First-principles data

compound & symmetry & method & remark & result \\
\hline
Ni6Au3Zn2Cu intermetallic & C2/m, No. 12 & HISS & doubtful: the cell isn't fully relaxed & unit cell volume (24 atoms) 326.6 Å³ \\
CuTa intermetallic & Pm-3m, No. 221 & PBEsol & - & unit cell volume 29.27 Å³; number of atoms in the cell 2 \\
copper tantalum oxide CuTaO3 & R-3c, No. 167 & PBEsol & - & cell volume (hexagonal axes) 327.6 Å³; number of formula units Z 6 \\
scandium tin oxide Sc6Sn2O & P-3m1, No. 164 & PBEsol & - & unit-cell volume (Z = 1) 172.9 Å³ \\
lutetium niobate & Cmc21, No. 36 & LDA & - & unit cell volume 306.8 Å³; number of atoms in the cell 24; volume per atom 12.78 Å³ \\
B2 YZn & - & PBEsol & - & cell volume V 43.67 Å³; number of formula units Z 1 \\
half-Heusler ScNiSb & - & r²SCAN & - & conventional cell volume (Z = 4) 225.2 Å³ \\
luzonite-type InGa3P4 & - & r²SCAN+rVV10 & - & unit-cell volume 170.9 Å³; number of atoms in the cell 8; volume per atom 21.36 Å³ \\
GaAl2NP2 & P3m1 & r²SCAN & - & unit cell volume (6 atoms) 101.5 Å³ \\
Sr2AgGa intermetallic & P4/mmm, No. 123 & r²SCAN & - & unit cell volume (4 atoms) 117.9 Å³; volume per atom 29.47 Å³ \\
SnGe7 & I-42m & HSE06 & - & unit-cell volume 315.7 Å³; number of atoms in the cell 16 \\
ScHf intermetallic & P-6m2, No. 187 & r²SCAN & - & cell volume V (2 atoms) 46.28 Å³; volume per atom 23.14 Å³ \\
D022 TaNi3 & I4/mmm & PBEsol & - & unit cell volume (Z = 2) 95.22 Å³ \\
manganese rhodium silicide MnRh2Si & Fm-3m, No. 225 & SevenNet-0 (machine-learned potential) & - & unit cell volume 215.9 Å³; number of atoms in the cell 16 \\
Cd2Zn2S3Se & R3m, No. 160 & HSE06 & - & cell volume V (hexagonal axes) 563.9 Å³; number of atoms in the cell 24 \\
ZrMo3N4 & P2/m & SCAN & - & unit cell volume (Z = 1) 83.78 Å³ \\
Ti3HfMn4 intermetallic & Fmmm, No. 69 & PBEsol & - & unit cell volume (64 atoms) 862.0 Å³ \\
In2S2Te & I41md, No. 109 & WC & - & unit cell volume 625.9 Å³; number of formula units Z 4; volume per atom 31.29 Å³ \\
Nb4SnB2S & P-6m2, No. 187 & r²SCAN & - & unit-cell volume 122.6 Å³; number of formula units Z 1 \\
zinc titanium nitride Zn3Ti2N4 & Pmc21, No. 26 & r²SCAN & - & unit cell volume 232.9 Å³; number of atoms in the cell 18 \\
Mo2Se3Te & P-6m2 & SCAN+rVV10 & - & cell volume V 260.9 Å³; number of atoms in the cell 12 \\
Lu4Co7Sn6 intermetallic & Im-3m, No. 229 & PBE & - & volume of the conventional unit cell 603.8 Å³; number of formula units Z 2; volume per atom 17.76 Å³ \\
magnesium tin arsenide MgSnAs2 & R3m, No. 160 & PET-MAD-S 1.6 (machine-learned potential) & - & conventional cell volume (hexagonal axes, Z = 3) 334.3 Å³ \\
eta-Cu2In & - & MACE-MPA-0 (machine-learned potential) & - & cell volume 93.29 Å³; number of formula units Z 2; volume per atom 15.55 Å³ \\